DFT results

| formula | symmetry | method | colour CIELAB (L*) | colour CIELAB (a*) | colour CIELAB (b*) | colour CIELAB (C*) |
|---|---|---|---|---|---|---|
| cubic PbVO3 | Pm-3m | r2SCAN+U | 57 | -5 | -3 | 6 |
| monoclinic Ba2GaGeAs | #11 | r2SCAN+rVV10 | 68 | 0.00 | 1 | 1 |
| Nb2WRh9 | P4/mmm | r2SCAN | 85 | -1 | -3 | 3 |
| cubic La5Ru3Zn2 | #199 | r2SCAN | 80 | -1 | 0.00 | 1 |
| hexagonal SrPd6Si4 | #187 | r2SCAN | 74 | 2 | 4 | 4 |
| orthorhombic Sr2Ga3Ge | #25 | r2SCAN | 75 | -8 | 6 | 9 |
| Sr2Al2Si3 | C2/m | r2SCAN | 72 | -1 | -1 | 1 |
| rhombohedral Y2Mg2Zn15 | #166 | r2SCAN | 84 | -1 | -3 | 3 |
| hexagonal ordered NiIn0.5Ga0.5 | #194 | r2SCAN | 75 | -5 | 6 | 8 |
| hexagonal Sc10Ge3Sb3 | #189 | r2SCAN | 73 | -1 | 4 | 4 |
| tetragonal TaCu2Au3 | #123 | r2SCAN | 82 | 5 | 10 | 11 |
| La2Pd5Ag | I4/mmm | r2SCAN | 77 | -4 | 3 | 5 |